Simulation summary

| Compound | Space group | Case | Functional | Remark | Result |
|---|---|---|---|---|---|
| BiSbTe3 | P2/m | holes | HSE06 with spin–orbit coupling | - | 600 K Seebeck coefficient when doped to 1e+18 carriers per cubic centimeter 51 μV K⁻¹; 600 K Seebeck coefficient when doped to 1e+19 carriers per cubic centimeter 145 μV K⁻¹; 600 K Seebeck coefficient when doped to 1e+20 carriers per cubic centimeter 173 μV K⁻¹ |
| Si3C | P-4m2 | holes | r2SCAN with spin–orbit coupling | The undoped crystal's own electrons and holes change the coefficient by 10 μV/K or more up to 10²⁰ per cm³ at 300 K, up to 10²¹ at 600 K and up to 10²¹ at 900 K, and the second set's often at heavier doping and lower temperature too. Those values hang on the overlap, and on giving electrons and holes the same relaxation time. r2SCAN can close a real gap. HSE06 gives these bands no gap | 600 K Seebeck coefficient when doped to 1e+18 carriers per cubic centimeter 34 μV K⁻¹; 600 K Seebeck coefficient when doped to 1e+19 carriers per cubic centimeter 36 μV K⁻¹; 600 K Seebeck coefficient when doped to 1e+20 carriers per cubic centimeter 47 μV K⁻¹; 600 K Seebeck coefficient when doped to 1e+21 carriers per cubic centimeter 87 μV K⁻¹ |
| BiGaO3 | P4mm | electrons | HSE06 with spin–orbit coupling | - | 600 K Seebeck coefficient when doped to 1e+18 carriers per cubic centimeter -463 μV K⁻¹; 600 K Seebeck coefficient when doped to 1e+19 carriers per cubic centimeter -268 μV K⁻¹; 600 K Seebeck coefficient when doped to 1e+20 carriers per cubic centimeter -103 μV K⁻¹ |
| GaRhS3 | Pnma | electrons | r2SCAN with spin–orbit coupling | - | 600 K Seebeck coefficient when doped to 1e+18 carriers per cubic centimeter -766 μV K⁻¹; 600 K Seebeck coefficient when doped to 1e+19 carriers per cubic centimeter -568 μV K⁻¹; 600 K Seebeck coefficient when doped to 1e+20 carriers per cubic centimeter -371 μV K⁻¹; 600 K Seebeck coefficient when doped to 1e+21 carriers per cubic centimeter -184 μV K⁻¹ |
| PbBi6O4(PO4)4 | P-1 | electrons | HSE06 with spin–orbit coupling | - | 600 K Seebeck coefficient when doped to 1e+18 carriers per cubic centimeter -674 μV K⁻¹; 600 K Seebeck coefficient when doped to 1e+19 carriers per cubic centimeter -475 μV K⁻¹; 600 K Seebeck coefficient when doped to 1e+20 carriers per cubic centimeter -279 μV K⁻¹; 600 K Seebeck coefficient when doped to 1e+21 carriers per cubic centimeter -93 μV K⁻¹ |
| AgIr(SO4)2 | C2/m | electrons | r2SCAN with spin–orbit coupling | - | 600 K Seebeck coefficient when doped to 1e+18 carriers per cubic centimeter -787 μV K⁻¹; 600 K Seebeck coefficient when doped to 1e+19 carriers per cubic centimeter -588 μV K⁻¹; 600 K Seebeck coefficient when doped to 1e+20 carriers per cubic centimeter -390 μV K⁻¹; 600 K Seebeck coefficient when doped to 1e+21 carriers per cubic centimeter -189 μV K⁻¹ |
| orthorhombic AgInS2 | - | electrons | r2SCAN with spin–orbit coupling | - | 600 K Seebeck coefficient when doped to 1e+18 carriers per cubic centimeter -340 μV K⁻¹; 600 K Seebeck coefficient when doped to 1e+19 carriers per cubic centimeter -160 μV K⁻¹; 600 K Seebeck coefficient when doped to 1e+20 carriers per cubic centimeter -52 μV K⁻¹ |
| BaCaSn | Pnma | electrons | r2SCAN with spin–orbit coupling | The undoped crystal's own electrons and holes change the coefficient by 10 μV/K or more up to 10¹⁸ per cm³ at 600 K and up to 10¹⁹ at 900 K, and the second set's often at heavier doping and lower temperature too. Those values hang on the gap, and on giving electrons and holes the same relaxation time. r2SCAN usually makes a gap too narrow. HSE06 gives these bands a gap of 0.57 eV | 600 K Seebeck coefficient when doped to 1e+18 carriers per cubic centimeter -354 μV K⁻¹; 600 K Seebeck coefficient when doped to 1e+19 carriers per cubic centimeter -275 μV K⁻¹; 600 K Seebeck coefficient when doped to 1e+20 carriers per cubic centimeter -123 μV K⁻¹; 600 K Seebeck coefficient when doped to 1e+21 carriers per cubic centimeter -72 μV K⁻¹ |
| Ba2AgBi | Fm-3m | electrons | HSE06 with spin–orbit coupling | - | 600 K Seebeck coefficient when doped to 1e+18 carriers per cubic centimeter -58 μV K⁻¹; 600 K Seebeck coefficient when doped to 1e+19 carriers per cubic centimeter -196 μV K⁻¹; 600 K Seebeck coefficient when doped to 1e+20 carriers per cubic centimeter -170 μV K⁻¹; 600 K Seebeck coefficient when doped to 1e+21 carriers per cubic centimeter -44 μV K⁻¹ |
| Li2PtF6 | P42/mnm | electrons | HSE06 with spin–orbit coupling | - | 600 K Seebeck coefficient when doped to 1e+18 carriers per cubic centimeter -817 μV K⁻¹; 600 K Seebeck coefficient when doped to 1e+19 carriers per cubic centimeter -619 μV K⁻¹; 600 K Seebeck coefficient when doped to 1e+20 carriers per cubic centimeter -420 μV K⁻¹; 600 K Seebeck coefficient when doped to 1e+21 carriers per cubic centimeter -219 μV K⁻¹ |
| Ca2Ta2O7 | Cmc21 | holes | r2SCAN with spin–orbit coupling | - | 600 K Seebeck coefficient when doped to 1e+18 carriers per cubic centimeter 760 μV K⁻¹; 600 K Seebeck coefficient when doped to 1e+19 carriers per cubic centimeter 562 μV K⁻¹; 600 K Seebeck coefficient when doped to 1e+20 carriers per cubic centimeter 364 μV K⁻¹; 600 K Seebeck coefficient when doped to 1e+21 carriers per cubic centimeter 172 μV K⁻¹ |
| Mg4HgS5 | R3m | holes | r2SCAN with spin–orbit coupling | - | 600 K Seebeck coefficient when doped to 1e+18 carriers per cubic centimeter 626 μV K⁻¹; 600 K Seebeck coefficient when doped to 1e+19 carriers per cubic centimeter 427 μV K⁻¹; 600 K Seebeck coefficient when doped to 1e+20 carriers per cubic centimeter 229 μV K⁻¹; 600 K Seebeck coefficient when doped to 1e+21 carriers per cubic centimeter 50 μV K⁻¹ |
| LaAs2P3 | P21/m | electrons | r2SCAN with spin–orbit coupling | The undoped crystal's own electrons and holes change the coefficient by 10 μV/K or more up to 10²⁰ per cm³ at 300 K, up to 10²⁰ at 600 K and up to 10²⁰ at 900 K, and the second set's often at heavier doping and lower temperature too. Those values, of which some even have their sign reversed, hang on the overlap, and on giving electrons and holes the same relaxation time. r2SCAN can close a real gap. HSE06 gives these bands a gap of 0.09 eV | 600 K Seebeck coefficient when doped to 1e+18 carriers per cubic centimeter -2 μV K⁻¹; 600 K Seebeck coefficient when doped to 1e+19 carriers per cubic centimeter -8 μV K⁻¹; 600 K Seebeck coefficient when doped to 1e+20 carriers per cubic centimeter -61 μV K⁻¹; 600 K Seebeck coefficient when doped to 1e+21 carriers per cubic centimeter -60 μV K⁻¹ |
| Ge4TeSe3 | R3m | holes | HSE06 with spin–orbit coupling | - | 600 K Seebeck coefficient when doped to 1e+18 carriers per cubic centimeter 20 μV K⁻¹; 600 K Seebeck coefficient when doped to 1e+19 carriers per cubic centimeter 246 μV K⁻¹; 600 K Seebeck coefficient when doped to 1e+20 carriers per cubic centimeter 166 μV K⁻¹; 600 K Seebeck coefficient when doped to 1e+21 carriers per cubic centimeter 65 μV K⁻¹ |
| Ba2Sc2(B2O5)(BO3)2 | C2/c | electrons | r2SCAN with spin–orbit coupling | - | 600 K Seebeck coefficient when doped to 1e+18 carriers per cubic centimeter -689 μV K⁻¹; 600 K Seebeck coefficient when doped to 1e+19 carriers per cubic centimeter -491 μV K⁻¹; 600 K Seebeck coefficient when doped to 1e+20 carriers per cubic centimeter -292 μV K⁻¹; 600 K Seebeck coefficient when doped to 1e+21 carriers per cubic centimeter -85 μV K⁻¹ |
| BaAuTeF | P4/nmm | holes | HSE06 with spin–orbit coupling | - | 600 K Seebeck coefficient when doped to 1e+18 carriers per cubic centimeter 560 μV K⁻¹; 600 K Seebeck coefficient when doped to 1e+19 carriers per cubic centimeter 363 μV K⁻¹; 600 K Seebeck coefficient when doped to 1e+20 carriers per cubic centimeter 174 μV K⁻¹; 600 K Seebeck coefficient when doped to 1e+21 carriers per cubic centimeter 65 μV K⁻¹ |